DFT-HSE06 gives a configurationally random alloy of Gd<sub>0.625</sub>Y<sub>0.375</sub>VO<sub>3</sub> (space group Pnma, no. 62) a computed band gap E<sub>g</sub> of 2.37 eV.
DFT-r2SCAN gives Ag<sub>4</sub>Al<sub>7</sub> (space group Cm, no. 8) an unscreened Drude plasma frequency ħω_p of 7.36 eV, a lowest principal unscreened plasma frequency of 6.63 eV, a position of the lowest plasmon resonance of 14.82 eV, a localized surface plasmon resonance quality factor −ε<sub>1</sub>/ε<sub>2</sub> at 633 nm of 1.1, a solar absorptivity of the opaque material of 18 % and a T<sub>lum</sub> (film thickness 10 nm) of 15 %.
r2SCAN+rVV10 gives the (110) Tl<sub>2</sub>Se<sub>2</sub>O<sub>7</sub> surface (space group C2/c, no. 15) (remark: perhaps lowered by a distortion) a surface formation energy of 0.26 J m-2.
r2SCAN shifted to the HSE06 gap predicts that Cu2BeSnS4 (space group I-42m) has a computed absorption onset energy minus bandgap of 0.01 eV, an absorption threshold for vertical transitions at α = 10 μm⁻¹ of 2.12 eV, an α<sub>dir</sub>(589 nm) of 9.6 per μm and an ideal PCE at 0.5 μm absorber thickness (direct transitions only) of 32.4 %.
r2SCAN+U predicts that columbite-type nickel metavanadate (remark: the magnetic order is undecided) has a net magnetic moment μ of 0.22 μB/atom.
DD-r2SCANH with spin-orbit coupling predicts that U2V2O11 (space group P21/c) has a computed band gap E<sub>g</sub> of 5.08 eV.
DFT-r2SCAN gives La3CoZn (space group C2/m) an E<sub>form</sub> of -0.12 eV/atom.
r2SCAN+rVV10 gives GeS (space group Imm2) (remark: elastically unstable) a stiffness coefficient c<sub>11</sub> of 89.3 GPa, a stiffness coefficient c<sub>12</sub> of 0.3 GPa, a stiffness coefficient c<sub>13</sub> of 38.2 GPa, a stiffness coefficient c<sub>22</sub> of 31.9 GPa, a stiffness coefficient c<sub>23</sub> of -5.7 GPa and a stiffness coefficient c<sub>33</sub> of 34.6 GPa.